Simulation summary

When ZrPd2Be3 (P6/mmm) is calculated with r2SCAN+rVV10, the conventional cell volume is 78.54 Å³, the number of atoms in the cell is 6 and the volume per atom is 13.09 Å³.
We ran r2SCAN on NbTaLi₂Se₄ (P6̄m2) and found that its unit cell volume is 145.0 Å³, its number of atoms in the cell is 8 and its volume per atom is 18.12 Å³.
We ran MACE-MPA-0 (machine-learned potential) on AlGa₄PAs₄ (I4̄m2) and found that its conventional cell volume (20 atoms) is 460.5 Å³.
When In₂Cu₃ (P3̄m1) is calculated with r2SCAN, the unit-cell volume (Z = 1) is 83.10 Å³.
We ran r2SCAN on SrH₂F₄ (P4/mmm) and found that its cell volume (7 atoms) is 88.83 Å³.
We ran PBEsol on Sn₃In (I4/mmm) and found that its cell volume V is 210.0 Å³ and its number of formula units Z is 2.
When FeMnTi₂ (P4/mmm) is calculated with PET-OMat-S (machine-learned potential), the unit cell volume (4 atoms) is 52.29 Å³.
When IrY₂O₆ (P2₁/c) is calculated with r2SCAN+rVV10, the cell volume V (Z = 2) is 227.9 Å³ and the volume per atom is 12.66 Å³.